Simulation summary

r²SCAN predicts that RaNa₂SiO₄ in #121 has a cell volume V (16 atoms) of 234.4 Å³ and a volume per atom of 14.65 Å³.
r²SCAN predicts that Zn₂Hg₄MgTe₇ in #44 has a cell volume of 929.2 Å³ and a number of formula units Z of 2.